| Formula | Symmetry | Case | Theory | Remark | E_f [eV] |
|---|---|---|---|---|---|
| tetragonal CdIn2SiAs4 | I-42m | neutral Cd-on-In antisite (Cd_In), 32-atom cell, from the pure elements | LDA | doubtful: it includes the strain energy of another functional's geometry | 0.85 |
| Zr8C4O3 | C2/m | neutral C vacancy (site 1 of 3), 30-atom cell, from the pure elements | HSE06 | doubtful: it includes the strain energy of another functional's geometry | 3.43 |
| TaNi7As2 | I4/mmm | neutral Ta vacancy, 50-atom cell, from the pure elements | PBEsol | - | 2.15 |
| Pd5Au2Ag | Pbam | neutral Ag-on-Au antisite, 32-atom cell, from the pure elements | LDA | doubtful: it includes the strain energy of another functional's geometry | 0.16 |